We ran r²SCAN on HfRhCuSi2 (F222) and found that its cell volume (20 atoms) is 290.1 Å³.
We ran r2SCAN+SOC on TaPt₂ (Immm) and found that its unit cell volume (6 atoms) is 94.57 Å³.
When MnAuSb (F-43m) is calculated with GGA-PBE (remark: not the ground state), the volume of the conventional unit cell is 268.6 Å³ and the number of formula units Z is 4.
When Nb₃Ti₃Ge₂Si (P-62m) is calculated with r2SCAN+D3(BJ)+SOC, the volume of the unit cell (9 atoms) is 143.6 Å³.
When vacancy-ordered double perovskite Cs₂WCl₆ (Fm-3m) is calculated with GGA-PBEsol, the unit cell volume is 1035 Å³ and the number of formula units Z is 4.
We ran PET-MAD-S 1.6 (machine-learned potential) on TlAuP₂ (R3m) and found that its conventional cell volume (hexagonal axes, Z = 3) is 286.4 Å³.
When SrAl (Pm-3m) is calculated with r2SCAN+D3(BJ)+SOC, the volume of the unit cell is 60.19 Å³ and the number of formula units Z is 1.
When BaVF₆ (R-3m) is calculated with MACE-MPA-0 (machine-learned potential), the unit cell volume (hexagonal axes) is 364.1 Å³, the number of formula units Z is 3 and the volume per atom is 15.17 Å³.